Computed values

According to r²SCAN, calcium iodate (space group P2_1) has a cell volume V of 302.6 Å³ and a number of atoms in the cell of 18.

At the PBEsol level, Tb2MgCu6Al9 (space group P6/mmm) shows a cell volume (18 atoms) of 286.6 Å³ and a volume per atom of 15.92 Å³.